DFT results

| Formula | Space group | System | Method | Result |
|---|---|---|---|---|
| tricalcium aluminate (Ca<sub>3</sub>Al<sub>2</sub>O<sub>6</sub>) | I4/mmm | V<sub>O</sub>, 8g (0, 0.5, 0.08) | HSE06 hybrid DFT | (2−/−) defect level above the top of the valence band 4.07 eV; (2−/−) defect level below the bottom of the conduction band 0.13 eV |
| GeSiSe<sub>3</sub> | C2/m | H<sub>i</sub> | DD-RSH-CAM | (−/+) defect level above the top of the valence band 1.13 eV; (−/+) defect level below the bottom of the conduction band 0.65 eV |